{"compound": "Ag3Hg2In3Te8", "space_group": "P-4", "system": "interstitial Ag", "method": "the study of a defect (r2SCAN+rVV10, against HSE06's band edges)", "E_f(defect) at E_F = (E_V + E_C)/2 for the most favorable chemical potentials [eV]": 0.43, "interstitial formation energy at mid-gap (elemental reference) [eV]": 0.43}
{"compound": "α-O7V2Zn2", "system": "Mn at the Zn position", "method": "the study of a defect (r2SCAN, against HSE06's band edges)", "E_f(defect) at E_F = (E_V + E_C)/2 for the most favorable chemical potentials [eV]": -0.46}
{"compound": "Al3InP4", "space_group": "Pmc21, #26", "system": "Si at the P position", "method": "the study of a defect (r2SCAN, against HSE06's band edges, with one trapped carrier's self-interaction removed)", "E_f(defect) at E_F = (E_V + E_C)/2 for the most favorable chemical potentials [eV]": 1.43}
{"compound": "As8Ga7In", "space_group": "F-43m, #216", "system": "interstitial Fe", "method": "the study of a defect (r2SCAN, against HSE06's band edges)", "E_f(defect) at E_F = (E_V + E_C)/2 for the most favorable chemical potentials [eV]": 2.25, "interstitial formation energy at mid-gap (elemental reference) [eV]": 2.25}
{"compound": "AlInSe6Si2", "space_group": "I4/mcm, #140", "system": "interstitial H", "method": "the study of a defect (r2SCAN+rVV10, against HSE06's band edges)", "E_f(defect) at E_F = (E_V + E_C)/2 for the most favorable chemical potentials [eV]": 1.70}